{"formula": "V4GaGeC2", "sg": "P-6m2", "xc": "DFT (PBEsol)", "unit cell volume (Z = 1) [Å³]": 92.40, "volume per atom [Å³]": 11.55}
{"formula": "C5H5N3O", "sg": "P-1", "xc": "HSE06+D3(BJ)", "unit cell volume [Å³]": 268.4, "number of atoms in the cell": 28}
{"formula": "RuS2", "sg": "P4_2/mnm", "xc": "HSE06 hybrid DFT", "unit cell volume (6 atoms) [Å³]": 101.4}
{"formula": "SnCo3Ti3Si2", "sg": "P-62m", "xc": "r2SCAN meta-GGA", "unit cell volume [Å³]": 125.6, "number of formula units Z": 1}
{"formula": "Ir2S3", "sg": "Pbcn", "xc": "r²SCAN+D4", "unit cell volume [Å³]": 313.2, "number of formula units Z": 4, "volume per atom [Å³]": 15.66}
{"formula": "HfSi2O6", "sg": "C2", "xc": "SevenNet-0 (machine-learned potential)", "unit cell volume (18 atoms) [Å³]": 301.3}
{"formula": "LiScS2", "sg": "R-3m", "xc": "DFT (PBEsol)", "unit cell volume (hexagonal axes) [Å³]": 264.7, "number of atoms in the cell": 12}
{"formula": "LaAg2Ga2", "sg": "I4/mmm", "xc": "r2SCAN meta-GGA", "unit cell volume (Z = 2) [Å³]": 210.4}
{"formula": "Ga3Sc2AlP6", "sg": "P31m", "xc": "MACE-MPA-0 (machine-learned potential)", "unit cell volume [Å³]": 273.1, "number of formula units Z": 1}
{"formula": "Tl3Li2NaBr6", "sg": "C2/m", "xc": "r²SCAN+rVV10", "unit cell volume (24 atoms) [Å³]": 677.3}
{"formula": "GaBN2", "sg": "P3m1", "xc": "DFT (PBEsol)", "unit cell volume [Å³]": 34.21, "number of formula units Z": 1, "volume per atom [Å³]": 8.552}
{"formula": "SnInPtCa", "sg": "Cmc2_1", "xc": "r2SCAN meta-GGA", "unit cell volume (16 atoms) [Å³]": 361.8}